Computed values

crystal, symmetry, functional, result
TaMo2B4, "Immm, no. 71", DFT-r2SCAN, mass per unit volume 10.08 g/cm3; atomisation energy per atom 6.89 eV atom⁻¹; DOS at E_F 0.34 per eV per atom
MnAs2, P21/c, DFT-r2SCAN, mass per unit volume 6.07 g/cm3; decomposition energy (negative if stable) 43 meV per atom; atomisation energy per atom 3.24 eV atom⁻¹; DOS at E_F 0.18 per eV per atom
Li2MnSiO4, P1, r2SCAN+U, mass per unit volume 3.15 g/cm3
Y6CoTe2, P-62m, DFT-PBE, mass per unit volume 5.88 g/cm3; decomposition energy (negative if stable) 3 meV per atom; atomisation energy per atom 4.57 eV atom⁻¹; DOS at E_F 1.35 per eV per atom